Calculated properties

With r2SCAN, we obtain for ZrTiAs (space group I4/mmm) an E_above_hull of 0.0 meV per atom, a cohesive energy of 5.51 eV per atom, an electronic DOS g(E<sub>F</sub>) of 0.46 per eV per atom, a bare electronic specific heat coefficient γ of 3.27 mJ/(mol K²) and a mass per unit volume of 6.69 g/cm^3.
In the lab, LaRhSb (Pnma) shows a Sommerfeld coefficient of 7.71 mJ/(mol K²). Calculations on the lanthanum rhodium antimonide LaRhSb (space group Pnma) with r2SCAN yield an E_above_hull of 0.0 meV per atom, a cohesive energy of 5.07 eV per atom, an electronic DOS g(E<sub>F</sub>) of 0.74 per eV per atom, a bare electronic specific heat coefficient γ of 5.22 mJ/(mol K²), a mass per unit volume of 8.56 g/cm^3 and a SOC-corrected formation energy of -1.099 eV per atom.
With r²SCAN+rVV10, we obtain for the neodymium bismuth nitride Nd<sub>2</sub>BiN (space group P4/nmm) (remark: 4f levels left out) an E_above_hull of 10 meV per atom, an electronic DOS g(E<sub>F</sub>) of 0.12 per eV per atom, a bare electronic specific heat coefficient γ of 1.12 mJ/(mol K²), a mass per unit volume of 8.21 g/cm^3 and a SOC-corrected formation energy of -1.416 eV per atom.
Calculations on intermetallic Au<sub>3</sub>InBi (space group P2<sub>1</sub>/m) with r2SCAN yield an E_above_hull of 68 meV per atom, a cohesive energy of 3.05 eV per atom, an electronic DOS g(E<sub>F</sub>) of 0.38 per eV per atom, a bare electronic specific heat coefficient γ of 4.45 mJ/(mol K²), a mass per unit volume of 13.73 g/cm^3 and a SOC-corrected formation energy of -0.030 eV per atom.
With r2SCAN, we obtain for SrRhPdP2 (space group I-4m2) an E_above_hull of 119 meV per atom, a cohesive energy of 4.52 eV per atom, an electronic DOS g(E<sub>F</sub>) of 0.61 per eV per atom, a bare electronic specific heat coefficient γ of 7.25 mJ/(mol K²) and a mass per unit volume of 7.00 g/cm^3.
Calculations on the zirconium iron boride ZrFe<sub>4</sub>B<sub>4</sub> (space group P4<sub>2</sub>/nmc) with r2SCAN yield an E_above_hull of 210 meV per atom, a cohesive energy of 5.76 eV per atom, an electronic DOS g(E<sub>F</sub>) of 0.31 per eV per atom, a bare electronic specific heat coefficient γ of 6.57 mJ/(mol K²) and a mass per unit volume of 7.08 g/cm^3.
Calculations on Sc<sub>2</sub>MgCu<sub>2</sub>Au<sub>2</sub>Al (space group P-4m2) with r2SCAN yield an E_above_hull of 66 meV per atom, a cohesive energy of 4.04 eV per atom, an electronic DOS g(E<sub>F</sub>) of 0.49 per eV per atom, a bare electronic specific heat coefficient γ of 9.28 mJ/(mol K²), a mass per unit volume of 8.25 g/cm^3 and a SOC-corrected formation energy of -0.561 eV per atom.
With r2SCAN, we obtain for Y2PtSi (space group Amm2) an E_above_hull of 5 meV per atom, a cohesive energy of 5.77 eV per atom, an electronic DOS g(E<sub>F</sub>) of 0.54 per eV per atom, a bare electronic specific heat coefficient γ of 5.12 mJ/(mol K²), a mass per unit volume of 7.46 g/cm^3 and a SOC-corrected formation energy of -1.113 eV per atom.
Calculations on Co5TbP3 (space group Pnma) with r2SCAN yield an E_above_hull of 0.0 meV per atom, an electronic DOS g(E<sub>F</sub>) of 0.38 per eV per atom, a bare electronic specific heat coefficient γ of 8.01 mJ/(mol K²), a mass per unit volume of 8.35 g/cm^3 and a net magnetic moment excluding 4f moments of 0.00 μB per formula unit.
Calculations on Li<sub>2</sub>Ni(PO<sub>4</sub>)<sub>2</sub> (space group Cm) with r²SCAN+U yield an E_above_hull of 167 meV per atom, an electronic DOS g(E<sub>F</sub>) of 0.25 per eV per atom, a bare electronic specific heat coefficient γ of 7.7 mJ/(mol K²) and a mass per unit volume of 3.20 g/cm^3.
Calculations on the barium gold gallium germanide Ba<sub>2</sub>Au<sub>4</sub>GaGe<sub>3</sub> (space group P-4m2) with r2SCAN yield an E_above_hull of 6 meV per atom, a cohesive energy of 3.78 eV per atom, an electronic DOS g(E<sub>F</sub>) of 0.43 per eV per atom, a bare electronic specific heat coefficient γ of 10.0 mJ/(mol K²), a mass per unit volume of 9.88 g/cm^3 and a SOC-corrected formation energy of -0.572 eV per atom.
With r2SCAN, we obtain for intermetallic ErPdZn (space group P-62m) an E_above_hull of 14 meV per atom, an electronic DOS g(E<sub>F</sub>) of 0.67 per eV per atom, a bare electronic specific heat coefficient γ of 4.71 mJ/(mol K²) and a mass per unit volume of 9.93 g/cm^3.